We ran GGA-PBEsol on Sn2Re2SeTe7 [P3m1, No. 156] (remark: doubtful) and found that its magnetic moment is 0.00 μB per formula unit.